Computed values

Calculations on rhombohedral Nb-V-Al-Sn compound Nb3V3AlSn in #146 with PET-OMAD-S (machine-learned potential) yield a conventional cell volume (hexagonal axes, 24 atoms) of 381.8 Å³ and a volume per atom of 15.91 Å³.

With MACE-MPA-0 (machine-learned potential), we obtain for monoclinic Ge2Sb2SeS4 in #8 a unit cell volume of 473.6 Å³ and a number of atoms in the cell of 18.

Calculations on monoclinic ordered Ge0.625Si0.375 in #8 with DFT-HSE06 yield a unit cell volume of 348.2 Å³ and a number of atoms in the cell of 16.

Calculations on rock-salt LiCl in Fm-3m with DFT-PBE yield a unit-cell volume of 137.5 Å³ and a number of atoms in the cell of 8.

Calculations on tetragonal Ba-Mg-Pt compound BaMgPt2 in #140 with DFT-r2SCAN yield a volume of the unit cell (16 atoms) of 368.2 Å³ and a volume per atom of 23.01 Å³.

With DFT-PBE, we obtain for trigonal LaCuZnP2 (lanthanum copper zinc phosphide) in #156 a cell volume V of 97.60 Å³ and a number of formula units Z of 1.

Calculations on YCuTe2 in P3m1 with DFT-r2SCAN yield a cell volume (Z = 1) of 112.8 Å³.

With optB88-vdW, we obtain for tetragonal Hf-Pt-Ni compound HfPt2Ni in #123 a unit-cell volume of 61.38 Å³ and a number of atoms in the cell of 4.

Calculations on monoclinic Y-Co compound Y4Co5 in #12 with DFT-PBE yield a unit cell volume of 339.8 Å³ and a number of atoms in the cell of 18.

With DFT-PBE, we obtain for monoclinic SnGe2Si3N8 in #5 a conventional cell volume of 317.1 Å³ and a number of formula units Z of 2.

With PET-MAD-S 1.6 (machine-learned potential), we obtain for trigonal RaMgBiH (radium magnesium bismuth hydride) in #156 a cell volume (Z = 1) of 117.7 Å³ and a volume per atom of 29.42 Å³.

Calculations on orthorhombic LiScZrO4 (lithium scandium zirconium oxide) in #26 with DFT-r2SCAN yield a volume of the unit cell (Z = 2) of 167.0 Å³.

Calculations on SnGeO4 in Cmmm with DFT-PBE yield a unit-cell volume (12 atoms) of 133.2 Å³.

With DFT (LDA), we obtain for tetragonal CaTaO3 (calcium tantalum oxide) in #127 a unit cell volume of 118.2 Å³ and a number of formula units Z of 2.

Calculations on Pb2ZrTiO6 in Imm2 with DFT-r2SCAN yield a cell volume (20 atoms) of 270.7 Å³ and a volume per atom of 13.53 Å³.

With vdW-DF-cx, we obtain for rhombohedral Ru4SbTe7 in #146 a cell volume (hexagonal axes) of 788.4 Å³ and a number of atoms in the cell of 36.